Simulation summary

| Crystal | Symmetry | Case | Method | Result |
|---|---|---|---|---|
| tetragonal BaRh$_{2}$SnSb | P4/nmm, No. 129 | - | DFT (r2SCAN) | mean net atomic charge of Ba from Bader analysis 1.26 e; mean net atomic charge of Rh from Bader analysis -0.76 e; mean net atomic charge of Sn from Bader analysis 0.27 e; mean net atomic charge of Sb from Bader analysis 0.00 e |
| tetragonal Y$_{5}$Al$_{2}$Te | I4/mcm, No. 140 | - | DFT (r2SCAN) | PDOS(E$_{F}$) of yttrium 4d orbitals per eV per atom of Y 1.14; PDOS(E$_{F}$) of aluminum 3p orbitals per eV per atom of Al 0.28; PDOS(E$_{F}$) of tellurium 5s orbitals per eV per atom of Te 0.012; PDOS(E$_{F}$) of tellurium 5p orbitals per eV per atom of Te 0.053 |
| triclinic Cs$_{2}$AlGaC$_{4}$O$_{12}$ | P$\bar{1}$, No. 2 | -2% uniaxial strain along [100] | PET-OMat-S (machine-learned potential) | volume 13.7 Å³/atom |
| hexagonal Mg$_{3}$RuPd$_{2}$Sn$_{3}$ | P$\bar{6}$2m, No. 189 | - | DFT (r2SCAN) | spectral extent of optical hyperbolicity 0.00 eV; avg. Im ε$_{inter}$ for λ from 800 to 2500 nm 34 |
| trigonal HfZr$_{3}$Bi$_{2}$Sb$_{2}$ | P3m1, No. 156 | - | r2SCAN+rVV10 | B$_{0}$ 97 GPa |
| orthorhombic Sc$_{2}$Sn$_{3}$ | Fdd2, No. 43 | - | DFT (r2SCAN) | shear modulus μ 20.7 GPa; Young's modulus 56.5 GPa; Poisson's coefficient ν 0.37; ρ 6.37 g cm⁻³; B 70.4 GPa; universal anisotropy index A^U 1.5 |
| orthorhombic BaFe$_{2}$(P$_{2}$O$_{7}$)F$_{2}$ | Pmmn, No. 59 | - | r2SCAN+U | mean on-site force constant Φ$_{ii}$ of Ba 95 N/m; mean on-site force constant Φ$_{ii}$ of Fe 163 N/m; mean on-site force constant Φ$_{ii}$ of P 1036 N/m; mean on-site force constant Φ$_{ii}$ of O 368 N/m; mean on-site force constant Φ$_{ii}$ of F 54 N/m |
| tetragonal SrCuAsF | P4/nmm, No. 129 | +3.38% shear strain between [100] and [001] | DFT (r2SCAN) | average DOS within approximately ±0.2 eV of the Fermi level 0.359 states/eV per atom; energy difference ΔE with respect to the unstrained lattice 2.733 meV/atom; shear stress 1.425 GPa |